With DFT-HSE06, we obtain for C16H14N4O2 (P-1) a computed least direct gap of 2.16 eV and a computed band gap with spin-orbit coupling of 2.14 eV.

With DFT-HSE06, we obtain for CaTeO$_3$ (P2$_1$, no. 4) a computed least direct gap of 4.42 eV, a computed band gap with spin-orbit coupling of 4.41 eV and a computed least direct gap with spin-orbit coupling of 4.41 eV.

Calculations on AuO$_2$H (P$\bar{1}$, no. 2) with DFT-r2SCAN yield a computed least direct gap of 1.47 eV and a computed band gap with spin-orbit coupling of 1.10 eV.

With DFT-HSE06, we obtain for RhOF (P2$_1$, no. 4) a computed least direct gap of 1.66 eV.